With VASP (HSE06) and PyCCE, we obtain for the NV defect (q = −1) with one tin atom each in the side and back positions in zinc-blende SiC with 4.9% carbon-13, 1% silicon-29 and strain components of +1.2%, +0.6% and 0% a ¹³C Fermi contact term at C1 of 121 MHz, a number of nuclear memory qubits per defect of 0.607 and a T_2* of 1.33 µs.